| Formula | Symmetry | Method | Result | expt. |
|---|---|---|---|---|
| Y4IrAg | F-43m | r2SCAN meta-GGA | energy above hull 12 meV/atom; cohesive energy 4.91 eV/atom; states at Fermi level 0.96 per eV per atom; unenhanced Sommerfeld coefficient 13.56 mJ/(mol K²); density 7.05 g/cm³; formation energy with spin-orbit coupling -0.490 eV/atom | - |
| Ta2NbWB4 | Amm2 | r2SCAN meta-GGA | energy above hull 0.0 meV/atom; cohesive energy 7.65 eV/atom; states at Fermi level 0.27 per eV per atom; unenhanced Sommerfeld coefficient 5.04 mJ/(mol K²); density 12.84 g/cm³; formation energy with spin-orbit coupling -0.759 eV/atom | - |
| SrIrPdGaSn | P4/nmm | r2SCAN meta-GGA | energy above hull 56 meV/atom; cohesive energy 4.48 eV/atom; states at Fermi level 0.45 per eV per atom; unenhanced Sommerfeld coefficient 5.35 mJ/(mol K²); density 9.11 g/cm³; formation energy with spin-orbit coupling -0.640 eV/atom | - |
| Ba3GdRe2O9 | P63/mmc | r2SCAN meta-GGA | energy above hull 10 meV/atom; cohesive energy 6.08 eV/atom; states at Fermi level 0.34 per eV per atom; unenhanced Sommerfeld coefficient 11.9 mJ/(mol K²); density 8.07 g/cm³; formation energy with spin-orbit coupling -2.685 eV/atom | - |
| Ti10CoSnSb4 | I422 | r2SCAN meta-GGA | energy above hull 12 meV/atom; cohesive energy 4.57 eV/atom; states at Fermi level 0.73 per eV per atom; unenhanced Sommerfeld coefficient 27.5 mJ/(mol K²); density 6.63 g/cm³; formation energy with spin-orbit coupling -0.508 eV/atom | - |
| LaNiGe3 | I4mm | r2SCAN meta-GGA | energy above hull 12 meV/atom; cohesive energy 4.68 eV/atom; states at Fermi level 0.22 per eV per atom; unenhanced Sommerfeld coefficient 2.60 mJ/(mol K²); density 7.34 g/cm³ | - |
| Cu2AuAl | P4/mmm | r2SCAN meta-GGA | energy above hull 23 meV/atom; cohesive energy 3.92 eV/atom; states at Fermi level 0.28 per eV per atom; unenhanced Sommerfeld coefficient 2.68 mJ/(mol K²); density 10.66 g/cm³; formation energy with spin-orbit coupling -0.238 eV/atom | - |
| La2NiPdC | P4/mmm | r2SCAN meta-GGA | energy above hull 37 meV/atom; cohesive energy 5.34 eV/atom; states at Fermi level 0.44 per eV per atom; unenhanced Sommerfeld coefficient 5.15 mJ/(mol K²); density 7.36 g/cm³ | - |
| Ir2Pt | I4/mmm | r2SCAN meta-GGA | energy above hull 51 meV/atom; cohesive energy 6.59 eV/atom; states at Fermi level 1.16 per eV per atom; unenhanced Sommerfeld coefficient 8.22 mJ/(mol K²); density 21.98 g/cm³; formation energy with spin-orbit coupling 0.052 eV/atom | - |
| CaCoCuGe2 | I-4m2 | r2SCAN meta-GGA | energy above hull 24 meV/atom; cohesive energy 4.07 eV/atom; states at Fermi level 0.46 per eV per atom; unenhanced Sommerfeld coefficient 5.40 mJ/(mol K²); density 6.06 g/cm³ | - |
| YPt7Sb2 | I4/mmm | r2SCAN meta-GGA | energy above hull 12 meV/atom; cohesive energy 5.53 eV/atom; states at Fermi level 0.27 per eV per atom; unenhanced Sommerfeld coefficient 6.4 mJ/(mol K²); density 15.24 g/cm³; formation energy with spin-orbit coupling -0.581 eV/atom | - |
| Nb3GaCN | P-3m1 | r2SCAN meta-GGA | energy above hull 92 meV/atom; cohesive energy 6.51 eV/atom; states at Fermi level 0.38 per eV per atom; unenhanced Sommerfeld coefficient 5.40 mJ/(mol K²); density 7.87 g/cm³ | - |
| LaMoB3 | P21/m | r2SCAN meta-GGA | energy above hull 73 meV/atom; cohesive energy 6.08 eV/atom; states at Fermi level 0.34 per eV per atom; unenhanced Sommerfeld coefficient 4.00 mJ/(mol K²); density 7.26 g/cm³ | - |
| Hf2FeCu | Fm-3m | r2SCAN meta-GGA | energy above hull 80 meV/atom; cohesive energy 5.44 eV/atom; states at Fermi level 0.66 per eV per atom; unenhanced Sommerfeld coefficient 6.24 mJ/(mol K²); density 12.17 g/cm³; formation energy with spin-orbit coupling -0.128 eV/atom | - |
| CeTcPO | P4/nmm | r2SCAN meta-GGA | energy above hull 0.0 meV/atom; cohesive energy 6.22 eV/atom; states at Fermi level 0.94 per eV per atom; unenhanced Sommerfeld coefficient 8.84 mJ/(mol K²); density 7.21 g/cm³ | - |
| ZrNi4Ru | F-43m | r2SCAN meta-GGA | energy above hull 57 meV/atom; cohesive energy 5.34 eV/atom; states at Fermi level 1.32 per eV per atom; unenhanced Sommerfeld coefficient 18.60 mJ/(mol K²); density 9.35 g/cm³ | - |
| YScCuAl | F-43m | r2SCAN meta-GGA | energy above hull 74 meV/atom; cohesive energy 4.22 eV/atom; states at Fermi level 0.65 per eV per atom; unenhanced Sommerfeld coefficient 6.12 mJ/(mol K²); density 4.53 g/cm³ | - |
| Sm2Ni3Si5 | Ibam | r2SCAN meta-GGA | energy above hull 0.0 meV/atom; states at Fermi level 0.24 per eV per atom; unenhanced Sommerfeld coefficient 5.6 mJ/(mol K²); density 6.70 g/cm³ | - |
| NbWMo | C2/m | r2SCAN meta-GGA | energy above hull 37 meV/atom; cohesive energy 6.75 eV/atom; states at Fermi level 0.46 per eV per atom; unenhanced Sommerfeld coefficient 3.24 mJ/(mol K²); density 12.57 g/cm³; formation energy with spin-orbit coupling -0.060 eV/atom | - |
| Sr2Pd5Ag5 | Pmmm | r2SCAN meta-GGA | energy above hull 14 meV/atom; cohesive energy 3.56 eV/atom; states at Fermi level 0.25 per eV per atom; unenhanced Sommerfeld coefficient 7.0 mJ/(mol K²); density 8.66 g/cm³ | - |
| Ni5MnO4(BO3)2 | Pmc21 | r2SCAN+U | energy above hull 3 meV/atom; states at Fermi level 0.19 per eV per atom; unenhanced Sommerfeld coefficient 8.1 mJ/(mol K²); density 5.28 g/cm³ | - |
| PdCuAgAu | P4mm | r2SCAN meta-GGA | energy above hull 31 meV/atom; cohesive energy 3.67 eV/atom; states at Fermi level 0.27 per eV per atom; unenhanced Sommerfeld coefficient 2.56 mJ/(mol K²); density 12.91 g/cm³; formation energy with spin-orbit coupling -0.099 eV/atom | - |
| Ta2Cr3B4 | P21/c | r2SCAN meta-GGA | energy above hull 0.0 meV/atom; cohesive energy 6.29 eV/atom; states at Fermi level 0.49 per eV per atom; unenhanced Sommerfeld coefficient 10.35 mJ/(mol K²); density 10.48 g/cm³; formation energy with spin-orbit coupling -0.606 eV/atom | - |
| hafnium (Hf) | Im-3m | r2SCAN meta-GGA | energy above hull 208 meV/atom; cohesive energy 6.15 eV/atom; states at Fermi level 1.79 per eV per atom; unenhanced Sommerfeld coefficient 4.21 mJ/(mol K²); density 13.38 g/cm³; formation energy with spin-orbit coupling 0.208 eV/atom | density 12.61 g/cm³ (bcc, 2273 K); Hf (P63/mmc): cohesive energy 6.35 eV per atom (sublimation energy); Hf (hcp, P63/mmc): Sommerfeld coefficient 2.2 mJ/(mol K²) |